Task: estimate the r2SCAN result for Ag₄Cu₃ in I4mm.
Answer: volume of the unit cell (14 atoms) 207.1 Å³